Computed values

According to r2SCAN, copper germanium sulfide (Cmc2_1, no. 36) has a barrier height for polarisation switching, upper bound of 174 meV per atom, an upper bound on the polar well depth of 174 meV per atom and a nonpolar reference energy per atom above the polar state of 174 meV per atom.
At the r2SCAN level, Bi(TeO3)F (Pca21) shows a barrier height for polarisation switching, upper bound of 339 meV per atom, an upper bound on the theoretical polarization switching field of 146 MV/cm and a nonpolar reference energy per atom above the polar state of 319 meV per atom.
At the r2SCAN+U level, CuFeV4O12 (C2, no. 5) shows a barrier height for polarisation switching, upper bound of 78.3 meV per atom.